Simulation summary

| compound | symmetry | functional | remark | result |
|---|---|---|---|---|
| Cu<sub>3</sub>TaSe<sub>3</sub>S | R3m, No. 160 | DFT (r2SCAN) | signs depend on the cell's orientation | electrons' part of the Pockels coefficient (r22) -0.86 pm/V; electrons' part of the Pockels coefficient (r33) 0.92 pm/V; electrons' part of the Pockels coefficient (r51) -0.31 pm/V; electrons' part of the Pockels coefficient (r13) -0.31 pm/V |
| Hf<sub>2</sub>ZrRh<sub>3</sub> | P4/mmm, No. 123 | DFT (r2SCAN) | - | states at the Fermi level per eV per atom of its element (Hf 5d) 0.55; states at the Fermi level per eV per atom of its element (Zr 4d) 1.50; states at the Fermi level per eV per atom of its element (Rh 4d) 0.57 |